Formula, Space group, Method, Result
HgTlAt, "P4/nmm, no. 129", r2SCAN+rVV10, electron mass (in the ab plane) 0.19 m_e; electron mass (along c) 0.14 m_e
CaPuBr4, "C2/m, no. 12", HSE06 hybrid DFT, calculated least direct gap 1.11 eV
FeCo (110) on zinc tin arsenide (110), -, r2SCAN+rVV10, shortest distance across 2.42 Å; interface dipole 0.46 eV
Hf3CuN, "Cmcm, no. 63", r2SCAN meta-GGA, unscreened plasma energy of free electrons 3.40 eV; least unscreened plasma energy over polarisations 2.65 eV; lowest plasmon 16.13 eV; sunlight absorbed by an opaque piece 47 %; daylight through a 10 nm film 27 %; width of hyperbolic range 0.00 eV